Simulation summary

| Crystal | Space group | Theory | Result |
|---|---|---|---|
| orthorhombic YAgNpS$_4$ | No. 74 | r2SCAN+rVV10 | cohesive energy E$_c$ 5.18 eV atom⁻¹; D$_{calc}$ 5.31 g cm⁻³ |
| tetragonal Ce$_2$PoO$_2$ | No. 139 | DFT (r2SCAN) | cohesive energy E$_c$ 6.27 eV atom⁻¹; D$_{calc}$ 7.76 g cm⁻³; formation energy with SOC -3.067 eV atom⁻¹ |
| tetragonal Sr$_2$Zn | No. 139 | DFT (r2SCAN) | cohesive energy E$_c$ 1.82 eV atom⁻¹; D$_{calc}$ 3.56 g cm⁻³ |
| rhombohedral Ba$_3$S$_2$ | No. 166 | r2SCAN+rVV10 | cohesive energy E$_c$ 4.46 eV atom⁻¹; D$_{calc}$ 3.96 g cm⁻³ |